Computed values

At the r²SCAN with spin-orbit coupling, self-consistent level, Mn3CrTe6 (P-31c, no. 163) shows a magnetic anisotropy energy density K calculated self-consistently with r²SCAN of 1.15 MJ/m³ and an E_MCA per magnetic atom (self-consistent r2SCAN+SOC) of 0.474 meV.